First-principles data

MACE-MPA-0 (machine-learned potential) predicts that Y2Ag2ZrSnS8 (C2/m) has a cell volume V of 680.3 Å³ and a number of formula units Z of 2.
DFT (PBEsol) gives PbSiGe2 (Pmm2, orthorhombic) a volume of the conventional unit cell (Z = 1) of 104.1 Å³.
DFT (r2SCAN) gives Li2TiSiO5 (C2/c) a volume of the unit cell of 369.7 Å³, a number of formula units Z of 4 and a volume per atom of 10.27 Å³.
r2SCAN+rVV10 predicts that In3Te2 (R-3m, rhombohedral) has a unit cell volume (hexagonal axes, Z = 9) of 1383 Å³.
PET-OMAD-S (machine-learned potential) predicts that Y3Sc2GaN6 (P3m1, trigonal) has a unit cell volume of 148.7 Å³, a number of atoms in the cell of 12 and a volume per atom of 12.39 Å³.
r2SCAN+D4 predicts that NO3I (P-1) has a conventional cell volume of 185.4 Å³ and a number of atoms in the cell of 10.
SevenNet-l3i5+D3(BJ) (machine-learned potential) predicts that WMoS4 (R3m, rhombohedral) has a cell volume (hexagonal axes) of 312.0 Å³ and a number of formula units Z of 3.
DFT (PBE) gives PdCoSi4 (P4/mmm) a cell volume V of 86.98 Å³ and a number of atoms in the cell of 6.
SevenNet-l3i5 (machine-learned potential) gives Mn5SSe3Te (R3m) (remark: not the ground state) a cell volume V (hexagonal axes) of 791.4 Å³ and a number of atoms in the cell of 30.
PET-OMAD-S+D3(BJ) (machine-learned potential) gives Bi2STe2 (R3m, rhombohedral) a cell volume (hexagonal axes) of 432.5 Å³ and a number of formula units Z of 3.
DFT (PBE) predicts that PbAl2 (P-3m1, trigonal) has a volume of the conventional unit cell of 68.77 Å³ and a number of formula units Z of 1.
rigid-ion Morse (force field) predicts that ZrSnO4 (Pmmm, orthorhombic) has a conventional cell volume of 149.0 Å³ and a number of atoms in the cell of 12.
rVV10 predicts that α-K2Hg3Sn2S8 has a unit cell volume (60 atoms) of 1676 Å³.
DFT (r2SCAN) gives YAuAl (P-62m, hexagonal) a unit cell volume of 187.2 Å³ and a number of formula units Z of 3.
DFT (PBE) gives MgNi2Ge2 (I4/mmm) a conventional cell volume (Z = 2) of 156.6 Å³.
DFT (r2SCAN) predicts that bct tin (I4/mmm, tetragonal) has a unit-cell volume (2 atoms) of 54.17 Å³ and a volume per atom of 27.09 Å³.
r2SCAN+rVV10 gives Ga2GeS (I-42d) a unit cell volume (16 atoms) of 348.6 Å³ and a volume per atom of 21.79 Å³.
DFT (PBEsol) gives rubidium hexachlorostannate (P-3m1, trigonal) a unit cell volume of 260.6 Å³, a number of formula units Z of 1 and a volume per atom of 28.96 Å³.
hybrid DFT (HSE06) gives NiAg2Sn2 (P-6m2, hexagonal) a volume of the unit cell (Z = 1) of 95.42 Å³ and a volume per atom of 19.08 Å³.
r2SCAN+U predicts that Mg2VF6 (P42/mnm, tetragonal) has a unit cell volume of 205.2 Å³, a number of atoms in the cell of 18 and a volume per atom of 11.40 Å³.
DFT-LDA gives Sn2V4C3Ge3 (P3m1, trigonal) a unit-cell volume (Z = 1) of 192.0 Å³ and a volume per atom of 16.00 Å³.
r2SCAN+rVV10 predicts that Tl2Ba2GeSe5 (P-1, triclinic) has a unit cell volume of 1237 Å³ and a number of formula units Z of 4.
DFT (r2SCAN) gives NiAg6 (I4/mmm) a cell volume V (Z = 2) of 227.4 Å³ and a volume per atom of 16.24 Å³.
DFT (r2SCAN) gives NaBaP (P-62m) a conventional cell volume of 256.3 Å³ and a number of atoms in the cell of 9.
DFT (PBEsol) gives MgAs2 (Pna21, orthorhombic) a unit cell volume (12 atoms) of 321.0 Å³.
PET-OMat-S (machine-learned potential) gives magnesium sulfide (P42/mnm, tetragonal) a unit cell volume (8 atoms) of 192.5 Å³.
MACE-MPA-0 (machine-learned potential) predicts that Hf3GeO8 (Pmm2, orthorhombic) has a unit cell volume (Z = 1) of 133.7 Å³ and a volume per atom of 11.14 Å³.
PW91 predicts that Na2Mg2CSe (Pmm2, orthorhombic) has a volume of the conventional unit cell of 136.3 Å³, a number of atoms in the cell of 6 and a volume per atom of 22.72 Å³.
SevenNet-0 (machine-learned potential) gives bismuth trifluoride (P-3c1, trigonal) a volume of the conventional unit cell (Z = 6) of 316.9 Å³ and a volume per atom of 13.20 Å³.
DFT (r2SCAN) predicts that Ti4AlGeC2 (P-6m2, hexagonal) has a unit-cell volume of 108.6 Å³ and a number of formula units Z of 1.
DFT (PBE) gives SrCaMo2O8 (I-4, tetragonal) a cell volume V of 342.0 Å³ and a number of atoms in the cell of 24.
DFT (PBEsol) gives RuCo2Si6 (Immm, orthorhombic) a cell volume V (Z = 2) of 238.4 Å³ and a volume per atom of 13.25 Å³.